Crystal & Symmetry & Functional & Result \\
\hline
Cr3Fe & P2/m & DFT (r2SCAN) & Bader partial charge averaged over Cr sites 0.16 e; Bader partial charge averaged over Fe sites -0.49 e \\
trigonal Nb3S4 & P-3m1, No. 164 & r2SCAN+rVV10 & Bader partial charge averaged over Nb sites 1.41 e; Bader partial charge averaged over S sites -1.06 e \\
monoclinic Zn2PtSr2 & C2/m, No. 12 & DFT (r2SCAN) & Bader partial charge averaged over Sr sites 1.32 e; Bader partial charge averaged over Pt sites -1.61 e; Bader partial charge averaged over Zn sites -0.52 e \\
orthorhombic Ga2Ni2Sr & Fddd, No. 70 & DFT (r2SCAN) & Bader partial charge averaged over Sr sites 1.40 e; Bader partial charge averaged over Ni sites -0.57 e; Bader partial charge averaged over Ga sites -0.14 e \\
monoclinic Sn2Zn2Eu & P21/m, No. 11 & DFT (r2SCAN) & Bader partial charge averaged over Eu sites 1.32 e; Bader partial charge averaged over Zn sites -0.12 e; Bader partial charge averaged over Sn sites -0.54 e \\
orthorhombic Zn5PdLa6 & Cmmm, No. 65 & DFT (r2SCAN) & Bader partial charge averaged over La sites 1.18 e; Bader partial charge averaged over Pd sites -1.62 e; Bader partial charge averaged over Zn sites -1.09 e \\
monoclinic RhCuAg2F6 & P21/c, No. 14 & DFT (r2SCAN) & Bader partial charge averaged over Ag sites 0.81 e; Bader partial charge averaged over Cu sites 1.08 e; Bader partial charge averaged over Rh sites 1.49 e; Bader partial charge averaged over F sites -0.70 e \\
hexagonal Fe4ZrB & P6/mmm, No. 191 & DFT (r2SCAN) & Bader partial charge averaged over Zr sites 1.62 e; Bader partial charge averaged over Fe sites -0.20 e; Bader partial charge averaged over B sites -0.82 e \\
orthorhombic TmAsS & Pnma, No. 62 & DFT (r2SCAN) & Bader partial charge averaged over Tm sites 1.89 e; Bader partial charge averaged over As sites -0.55 e; Bader partial charge averaged over S sites -1.34 e \\
triclinic CrCaP2O7 & P-1, No. 2 & r2SCAN+U & Bader partial charge averaged over Ca sites 1.68 e; Bader partial charge averaged over Cr sites 1.54 e; Bader partial charge averaged over P sites 3.88 e; Bader partial charge averaged over O sites -1.57 e \\
hexagonal PdScSb & P63mc, No. 186 & DFT (r2SCAN) & Bader partial charge averaged over Sc sites 1.60 e; Bader partial charge averaged over Pd sites -0.98 e; Bader partial charge averaged over Sb sites -0.62 e \\
monoclinic Mo7W5 & P2/m, No. 10 & DFT (r2SCAN) & Bader partial charge averaged over W sites -0.11 e; Bader partial charge averaged over Mo sites 0.08 e \\
Ba2Rh5Sb4 & Fmmm & DFT (r2SCAN) & Bader partial charge averaged over Ba sites 1.31 e; Bader partial charge averaged over Rh sites -0.62 e; Bader partial charge averaged over Sb sites 0.12 e \\
hexagonal CuMgCa & P-62m, No. 189 & DFT (r2SCAN) & Bader partial charge averaged over Ca sites 1.30 e; Bader partial charge averaged over Mg sites 1.06 e; Bader partial charge averaged over Cu sites -2.36 e \\
tetragonal CuCaSeF & P4/nmm, No. 129 & DFT (r2SCAN) & Bader partial charge averaged over Ca sites 1.61 e; Bader partial charge averaged over Cu sites 0.34 e; Bader partial charge averaged over Se sites -1.09 e; Bader partial charge averaged over F sites -0.86 e \\
monoclinic Al2Fe5SiB2 & Pm, No. 6 & DFT (r2SCAN) & Bader partial charge averaged over Fe sites -0.50 e; Bader partial charge averaged over Al sites 2.05 e; Bader partial charge averaged over Si sites 0.11 e; Bader partial charge averaged over B sites -0.86 e \\